| compound | space group | case | method | remark | result |
|---|---|---|---|---|---|
| monoclinic CaGe$_2$O$_5$ | - | Eu atom occupying a Ca lattice site (EuCa) | r2SCAN with HSE06 band edges | - | zero-phonon transition energy for hole capture by the q = 0 defect 3.10 eV; lattice reorganization energy λ (h⁺ capture, initial q = 0) 0.68 eV; avg. phonon energy (h⁺ capture at q = 0) 58 meV; lower bound on the Huang–Rhys factor S for hole capture in charge state 0 11.6; classical nonradiative hole-trapping barrier (defect charge 0 before capture) 2.17 eV; emission maximum assuming radiative hole capture by a center of charge 0 2.42 eV |
| tetragonal CaPtP | I4$_1$md, no. 109 | - | r2SCAN meta-GGA | - | electron occupation of the 5d subshell per platinum atom 9.1; centre of gravity of the occupied Pt 5d states with respect to the Fermi energy -3.79 eV; electron occupation of the 3p subshell per phosphorus atom 4.1; centre of gravity of the occupied P 3p states with respect to the Fermi energy -3.78 eV |
| Ca4Ti3SnSi4O20 | P-1 | - | HSE06 hybrid DFT | - | high-frequency dielectric constant 3.58; n 1.89; double refraction 0.119; reflectance R (hν < E$_g$) 0.095; clamped-ion polarisability 41.3 Å³ per formula unit |
| orthorhombic FeGaGe | Fddd, no. 70 | neutral Ge monovacancy (VGe), Ge-rich | r2SCAN meta-GGA | - | formation energy of the unrelaxed defect 1.28 eV; ΔM$_{tot}$ 0.7 μ_B |
| hexagonal SmZn$_5$ | P6/mmm, no. 191 | - | r2SCAN meta-GGA | - | CIE 1976 lightness 79; CIELAB a* 0.00; CIELAB b* -1; CIELAB chroma 1 |
| Y3PdAl3Sn2 | P-62m | - | r2SCAN meta-GGA | - | modulus of rigidity 47.2 GPa; E-modulus 119 GPa; Poisson ratio 0.26; calculated density 5.80 g/cm^3; bulk modulus B 80.3 GPa; universal anisotropy index (5G_V/G$_R$ + K$_V$/K$_R$ − 6) 0.85 |
| (Al$_2$O$_3$)$_{0.85}$(La$_2$O$_3$)$_{0.15}$ glass | - | - | r2SCAN+rVV10 | a learned potential made the glass | mass density (ρ) 3.779 g/cm^3; E-modulus 126.972 GPa; avg. CN of cations 4.842; avg. bond length 1.954 angstrom; per-atom formation energy -3.316 eV atom⁻¹ |
| amorphous Hf81Al19 oxide | - | - | r2SCAN+rVV10 | a learned potential made the glass | average Born dynamical charge of aluminum 3.06 e; average Born dynamical charge of hafnium 4.93 e; average Born dynamical charge of oxygen -2.40 e |
| CsPbMoF6 | Imma | - | r2SCAN+U | - | NN Mo–F separation 2.05 angstrom; NN Pb–F separation 2.40 angstrom; NN Cs–F separation 3.11 angstrom |
| tetragonal Sc$_3$Ga$_2$Ge$_3$ (310) surface | I4cm, no. 108 | - | r2SCAN meta-GGA | - | surface energy σ 1.0 J/m2 |
| hexagonal Ti$_3$FeAl$_3$Ge$_2$ | P-62m, no. 189 | - | r2SCAN meta-GGA | - | average partial charge on titanium by Bader partitioning 1.27 e; average partial charge on iron by Bader partitioning -3.72 e; average partial charge on aluminum by Bader partitioning 1.55 e; average partial charge on germanium by Bader partitioning -2.38 e |
| orthorhombic Hf$_3$Mn$_2$Ru | Cmmm, no. 65 | - | r2SCAN meta-GGA | metallic, and in good metals electrons carry most of the heat | B/G ratio 1.76; longitudinal sound velocity 4.55 km/s; transverse speed of sound 2.58 km/s; v$_m$ 2.87 km/s; θ$_D$ 336 K; minimum lattice thermal conductivity κ$_{min}$ 0.83 W m⁻¹ K⁻¹ |